Simulation summary

| Formula | Symmetry | Method | Remark | Result |
|---|---|---|---|---|
| Ca4Rh3 | C2/c | DFT-r2SCAN | - | cell volume 685.2 Å³; number of formula units Z 4 |
| AuOF | C2/m | DFT-r2SCAN | - | volume of the conventional unit cell 184.1 Å³; number of formula units Z 4 |
| Mg6Zn2SeS5Te2 | No. 42 | SevenNet-0 (machine-learned potential) | - | unit-cell volume 1611 Å³; number of formula units Z 4 |
| WCo8 | No. 139 | DFT-r2SCAN | - | volume of the conventional unit cell 203.4 Å³; number of atoms in the cell 18 |
| BaSrSi4 | No. 191 | DFT-PBEsol | - | unit cell volume 277.0 Å³; number of formula units Z 2; volume per atom 23.08 Å³ |
| GaAl4N2As3 | R3m | r2SCAN+SOC | - | cell volume (hexagonal axes) 524.3 Å³; number of formula units Z 3 |
| LaTiN2 | No. 59 | DFT-r2SCAN | - | unit cell volume 111.9 Å³; number of formula units Z 2 |
| MoSi2-type Zr2Pd | - | r2SCAN+SOC | - | conventional cell volume 120.0 Å³; number of atoms in the cell 6; volume per atom 20.01 Å³ |
| Nb2SiC | No. 194 | DFT-PBEsol | - | unit cell volume (8 atoms) 109.1 Å³ |
| Cu12Zn6TiSi5Te12S12 | C2 | r2SCANh | - | volume of the unit cell 2116 Å³; number of atoms in the cell 96 |
| SnGe4Si | No. 156 | DFT-r2SCAN | - | conventional cell volume (6 atoms) 145.4 Å³ |
| Co3O5 | No. 2 | r2SCAN+rVV10 | - | unit cell volume (16 atoms) 137.8 Å³; volume per atom 8.610 Å³ |
| AgZn2GaO4 | No. 39 | DFT-PBEsol | doubtful: it relaxed to a cell whose proportions differ from the given one's by over 8% | cell volume (32 atoms) 402.7 Å³; volume per atom 12.58 Å³ |
| Ti3Cu | No. 123 | DFT-r2SCAN | - | unit cell volume 62.74 Å³; number of formula units Z 1 |
| CuAu-ordered InGaSb2 | - | PET-OMAD-S (machine-learned potential) | - | cell volume (4 atoms) 126.1 Å³ |
| V2MnPd9 | No. 123 | DFT-r2SCAN | - | volume of the unit cell 176.2 Å³; number of formula units Z 1 |
| KFeSe2 | No. 15 | r2SCAN+rVV10 | - | volume of the conventional unit cell (Z = 4) 432.5 Å³; volume per atom 27.03 Å³ |
| BaSr2Y | No. 123 | DFT-HSE06 | - | unit cell volume 202.8 Å³; number of formula units Z 1 |
| CuAu2Zn | No. 123 | DFT-r2SCAN | - | unit cell volume (Z = 1) 60.12 Å³ |
| Au2Ag | No. 194 | DFT-PBEsol | - | unit cell volume 102.8 Å³; number of formula units Z 2; volume per atom 17.13 Å³ |
| beta-aluminum trihydride | - | revPBE+D3(BJ) | - | unit cell volume 714.1 Å³; number of atoms in the cell 64 |
| TiPd | No. 11 | DFT-PBEsol | - | unit cell volume (Z = 2) 60.40 Å³ |
| aluminum fluoride oxide | No. 31 | DFT-r2SCAN | - | unit cell volume (6 atoms) 56.10 Å³; volume per atom 9.350 Å³ |
| Cs2PbTa2O7 | No. 44 | DFT-r2SCAN | - | volume of the conventional unit cell (Z = 2) 395.5 Å³ |
| NbTa2O6 | No. 164 | DFT-PBE | - | cell volume V (9 atoms) 93.43 Å³ |
| WMoSi4N8 | No. 187 | r2SCAN+rVV10 | - | unit cell volume 144.1 Å³; number of formula units Z 1 |
| Ga4In2N2SbAs3 | P1 | DFT-HSE06 | - | unit cell volume (12 atoms) 249.4 Å³ |
| GeSnO4 | No. 65 | SevenNet-0 (machine-learned potential) | - | unit-cell volume 133.8 Å³; number of atoms in the cell 12 |
| Ti2MoC2 | No. 12 | DFT-r2SCAN | - | volume of the unit cell 236.6 Å³; number of atoms in the cell 20 |
| NbRuCuAl | Pmmm | DFT-r2SCAN | - | cell volume (Z = 1) 57.93 Å³ |
| Li2Ca5Si4S8 | No. 164 | r2SCAN+rVV10 | - | unit-cell volume (Z = 1) 405.5 Å³ |
| Nb3VC2 | No. 156 | DFT-PBE | - | volume of the conventional unit cell (Z = 1) 80.44 Å³ |